Simulation summary

When orthorhombic W₂TaHfSi₂ (space group Fmm2, orthorhombic) is calculated with DFT-PBEsol, the volume of the unit cell is 370.5 Å³ and the number of atoms in the cell is 24.
We ran r2SCAN+SOC on TiAl3-type InPd₃ (space group I4/mmm, tetragonal) and found that its unit cell volume (Z = 2) is 127.8 Å³.
When hexagonal CuRbS (space group P6₃/mmc, hexagonal) is calculated with vdW-DF2, the unit cell volume is 154.4 Å³ and the number of formula units Z is 2.
When orthorhombic FeKSi₂O₆ (space group Fdd2, orthorhombic) is calculated with DFT-PBE, the unit cell volume is 1323 Å³, the number of atoms in the cell is 80 and the volume per atom is 16.54 Å³.
We ran DFT (LDA) on monoclinic Ni₂Pt₂GeSi₃ (space group Pm, monoclinic) and found that its volume of the conventional unit cell is 107.7 Å³, its number of formula units Z is 1 and its volume per atom is 13.46 Å³.
When orthorhombic Sn₂Sr₃O₇ (space group Cmmm, orthorhombic) is calculated with DFT-r2SCAN, the cell volume V is 347.2 Å³, the number of formula units Z is 2 and the volume per atom is 14.47 Å³.
We ran r2SCAN+rVV10 on In5AlP6 (space group P3m1) and found that its cell volume V (Z = 1) is 295.2 Å³.
We ran r2SCAN+rVV10 on orthorhombic WNa₅SbSe₈ (space group Fdd2, orthorhombic) and found that its unit-cell volume (240 atoms) is 6622 Å³.
We ran r2SCANh on triclinic W₇HfThCa₂₃O₄₈ (space group P-1, triclinic) and found that its cell volume is 1039 Å³ and its number of atoms in the cell is 80.
When monoclinic BiTe (space group Pm, monoclinic) is calculated with r2SCAN+rVV10, the cell volume V (10 atoms) is 344.5 Å³.
When orthorhombic MnNa₃O₄ (space group Pmn2₁, orthorhombic) is calculated with r2SCAN+U, the unit cell volume (Z = 2) is 232.6 Å³.
We ran DFT-r2SCAN on orthorhombic Zr₂PbZnS₆ (space group Pmm2, orthorhombic) and found that its unit cell volume (10 atoms) is 273.4 Å³ and its volume per atom is 27.34 Å³.
When tetragonal Li₃MnCN₃ (space group P4/nmm, tetragonal) is calculated with DFT-r2SCAN, the conventional cell volume is 174.1 Å³ and the number of formula units Z is 2.
We ran DFT-PBE on cubic GaPdLi₂ (space group F-43m, cubic) and found that its cell volume is 226.9 Å³, its number of atoms in the cell is 16 and its volume per atom is 14.18 Å³.
We ran DFT-PBE on monoclinic Li₄H₃O₃I (space group P2₁/m, monoclinic) and found that its unit-cell volume (22 atoms) is 303.0 Å³.
We ran r2SCAN+rVV10 on monoclinic Cu₃Sr₂LiSe₄ (space group P2₁/m, monoclinic) and found that its unit cell volume (Z = 2) is 407.6 Å³.
We ran TPSS on tetragonal GaPt₂Mg (space group I4/mmm, tetragonal) and found that its volume of the conventional unit cell is 120.7 Å³ and its number of atoms in the cell is 8.
When orthorhombic FeLiO₂ (space group Cmcm, orthorhombic) is calculated with DFT-PBEsol (remark: doubtful), the conventional cell volume is 146.3 Å³ and the number of atoms in the cell is 16.
When rhombohedral Ga₂Be₅N₂S₅ (space group R3m, rhombohedral) is calculated with DFT-r2SCAN, the unit cell volume (hexagonal axes) is 560.7 Å³ and the number of formula units Z is 3.
We ran DFT-r2SCAN on orthorhombic Ho₂SiO₄S (space group Pbcm, orthorhombic) and found that its volume of the unit cell (Z = 4) is 437.8 Å³ and its volume per atom is 13.68 Å³.
We ran DFT-PBEsol on orthorhombic SnAg₂S₂Se (space group Cmc2₁, orthorhombic) and found that its conventional cell volume (Z = 4) is 591.7 Å³.
We ran r2SCAN+rVV10 on Rb4Be3P3Br (space group P-6m2) and found that its volume of the unit cell (11 atoms) is 336.3 Å³.
When monoclinic Ga₃InBa₂ (space group Cm, monoclinic) is calculated with DFT-HSE06, the cell volume is 332.4 Å³ and the number of formula units Z is 2.
We ran DFT-PBEsol on L10 PdAu (space group P4/mmm) and found that its unit-cell volume is 31.43 Å³ and its number of atoms in the cell is 2.